DFT results

Q: What does r2SCAN meta-GGA give for Y2WO6 in P42/mnm?
A: The Y 4d orbital occupancy per atom is 1.1, the Y 4d-band center vs. VBM (occupied states) is -2.93 eV, the W 5d orbital occupancy per atom is 3.0, the W 5d-band center vs. VBM (occupied states) is -4.38 eV, the O 2p orbital occupancy per atom is 4.9 and the O 2p-band center vs. VBM (occupied states) is -2.32 eV.

Task: estimate the r2SCAN meta-GGA result for the monoclinic Li2HgAl2S5(11-2) surface in C2.
Answer: E_surf 0.48 J/m^2

Q: What does r2SCAN meta-GGA give for orthorhombic Na2PtO3 in Fddd (at 300 K)?
A: The lattice thermal conductivity along the a axis is 11 W m⁻¹ K⁻¹, the κ_lat (b axis) is 12 W m⁻¹ K⁻¹ and the LTC along the c-axis is 11 W m⁻¹ K⁻¹.

Task: estimate the r2SCAN meta-GGA result for orthorhombic NbRuSi in Ima2.
Answer: colour parameter L* 80, a* 0.00, CIELAB b* 2 and CIELAB chroma C* 2

Task: estimate the r2SCAN+D3(BJ) result for trigonal WTa2S2Se4 in P3m1.
Answer: formation enthalpy -0.88 eV atom⁻¹

Task: estimate the HSE06 hybrid DFT result for monoclinic Cs2NaBiBr6 in P21/c.
Answer: calculated direct gap E_g^dir 4.15 eV, bandgap calculated with spin–orbit coupling (SOC) 3.14 eV and calculated SOC-corrected minimum direct gap 3.14 eV

Task: estimate the r2SCAN meta-GGA result for tetragonal Ag4AuZn5 in P4/mmm.
Answer: bandgap calculated with spin–orbit coupling (SOC) 0.00 eV

Q: What does r2SCAN with HSE06 band edges give for fluorine on the oxygen site (F_O) in thortveitite-type YDS (site 4i at 0.38 0 0.71)?
A: The E_ZPL (hole capture, initial charge -1) is 4.94 eV, the E_rel (h⁺ capture at q = -1) is 1.30 eV, the average vibrational quantum for hole capture by a center of charge -1 is 73 meV, the lower-bound Huang-Rhys factor for capture of a hole by the defect with charge -1 is 17.8, the classical NMP hole-capture barrier (initial charge state -1) is 2.55 eV and the peak photon energy emitted if hole capture by the -1 charge state is radiative is 3.64 eV.

Task: estimate the r2SCAN with spin–orbit coupling result for Nb2O3 in C2/c (remark: The undoped crystal's own electrons and holes change the coefficient by 10 μV/K or more up to 10²¹ per cm³ at 300 K, up to 10²¹ at 600 K and up to 10²¹ at 900 K, and the second set's often at heavier doping and lower temperature too. Those values, of which some even have their sign reversed, hang on the overlap, and on giving electrons and holes the same relaxation time. r2SCAN can close a real gap. HSE06 gives these bands no gap).
Answer: intrinsic S at room temperature (DOS scattering model) -9 μV/K, intrinsic S at T = 600 K (DOS scattering model) -27 μV/K and intrinsic S at T = 900 K (DOS scattering model) -40 μV/K

Q: What does r2SCAN meta-GGA give for the (110) surface of NaEuAsS4 in Ama2 (ending in S over S and S)?
A: The tensile surface stress τ averaged over in-plane directions is 0.7 N/m.

Q: What does r2SCAN meta-GGA give for monoclinic Li2GeAs2 in P21/c?
A: The average Bader volume per Li atom is 4.1 Å3, the average Bader volume per Ge atom is 19.7 Å3 and the average Bader volume per As atom is 38.0 Å3.

Task: estimate the r2SCAN meta-GGA result for a neutral nitrogen vacancy defect (Vac_N) in tetragonal Mg3AsN in I4/mcm (remark: unsure).
Answer: change in net magnetic moment per vacancy 0.00 μB